DFT results

Crystal, Symmetry, Functional, Density [g/cm³], Energy above competing phases [meV/atom]
MnTaO3F, P41, r²SCAN+U, 6.90, 29